At the r2SCAN+U level, Ag3UCl2F6 (C2/m) shows a unit-cell volume of 473.0 Å³ and a number of formula units Z of 2.
At the r2SCAN+SOC level, AgKPCl6 (C2) shows a unit-cell volume (18 atoms) of 496.0 Å³.
According to SevenNet-l3i5 (machine-learned potential), CaLaZn (I4mm) has a unit-cell volume of 185.2 Å³ and a number of atoms in the cell of 6.
At the DFT (r2SCAN) level, CoRuP2 (P21/m) shows a unit-cell volume (Z = 2) of 100.3 Å³ and a volume per atom of 12.53 Å³.
At the DFT (r2SCAN) level, TlS (C2) shows a unit-cell volume (32 atoms) of 943.0 Å³.
According to DFT (r2SCAN), C15b Ni5Zr has a unit-cell volume of 293.8 Å³, a number of formula units Z of 4 and a volume per atom of 12.24 Å³.
According to DFT (PBEsol), TaHf3C4 (P-43m) has a unit-cell volume (Z = 1) of 120.5 Å³ and a volume per atom of 15.06 Å³.
According to DFT (r2SCAN), PdRuV6 (Pm-3) has a unit-cell volume (Z = 1) of 108.2 Å³.
According to Stillinger-Weber (force field), Hg3ZnSe4 (R3m) has a unit-cell volume (hexagonal axes) of 639.3 Å³ and a number of formula units Z of 3.
According to DFT (PBEsol), Sr2NBr (R-3m) has a unit-cell volume (hexagonal axes) of 286.5 Å³ and a number of atoms in the cell of 12.
At the PET-OMat-S (machine-learned potential) level, Cu3Co3Sb2 (P4mm) shows a unit-cell volume (8 atoms) of 109.1 Å³.
According to r2SCAN+rVV10, NaKTe (Pnma) has a unit-cell volume of 398.3 Å³, a number of atoms in the cell of 12 and a volume per atom of 33.19 Å³.
At the PET-OMat-S (machine-learned potential) level, Mo3AsP2 (P-62c) shows a unit-cell volume (12 atoms) of 181.4 Å³.
At the r2SCAN+rVV10 level, CuCsBr2 (C2/c) shows a unit-cell volume of 510.9 Å³ and a number of formula units Z of 4.
According to DFT (r2SCAN), AcN (P63mc) has a unit-cell volume of 99.83 Å³ and a number of formula units Z of 2.
At the PBE+U level, Fe2GdBC (Cmcm) shows a unit-cell volume of 237.2 Å³ and a number of formula units Z of 4.
At the DFT (r2SCAN) level, TaOsIrZn (P42/mmc) shows a unit-cell volume (8 atoms) of 118.5 Å³.
According to hybrid DFT (HSE06), Ga2CaSr3 (P4/mmm) has a unit-cell volume of 215.2 Å³ and a number of formula units Z of 1.
At the DFT (r2SCAN) level, Ir6NbZr (P4/mmm) shows a unit-cell volume (8 atoms) of 121.1 Å³.
At the r2SCAN+U level, NiTl2GeO5 (C2/m) shows a unit-cell volume of 491.4 Å³ and a number of formula units Z of 4.
According to PBE+U, Hf2NiO5 (Cmcm) has a unit-cell volume (Z = 4) of 427.5 Å³ and a volume per atom of 13.36 Å³.
At the DFT (r2SCAN) level, PbAuCa (Pnma) shows a unit-cell volume of 304.0 Å³ and a number of formula units Z of 4.
According to PBE+D3(BJ), Hg5ZnS6 (Pm) has a unit-cell volume (Z = 1) of 298.3 Å³.
At the revPBE level, chalcopyrite-type ZnGeP2 shows a unit-cell volume of 334.7 Å³, a number of formula units Z of 4 and a volume per atom of 20.92 Å³.
At the N12 level, In2Au4Ca (I4/mmm) shows a unit-cell volume of 287.6 Å³, a number of formula units Z of 2 and a volume per atom of 20.55 Å³.
According to DFT (r2SCAN), Ta2Se5 (Cmmm) has a unit-cell volume (14 atoms) of 398.4 Å³.
At the DFT (PBEsol) level, TiNiAs (P63/mmc) shows a unit-cell volume of 81.68 Å³, a number of formula units Z of 2 and a volume per atom of 13.61 Å³.
According to DFT (PBE), RuCoNiSi6 (I4mm) has a unit-cell volume (18 atoms) of 247.2 Å³.
At the DFT (r2SCAN) level, Ni3N (R-3c) shows a unit-cell volume (hexagonal axes) of 232.1 Å³ and a number of atoms in the cell of 24.
According to AM05, Sn9Si7 (Cm) has a unit-cell volume of 903.6 Å³ and a number of formula units Z of 2.
At the DFT (r2SCAN) level, W4Si8N16F (P63/mmc) shows a unit-cell volume of 614.8 Å³ and a number of formula units Z of 2.
According to DFT (PBEsol), PbAlAg4Sr2Ge2 (C2) has a unit-cell volume (Z = 2) of 444.5 Å³.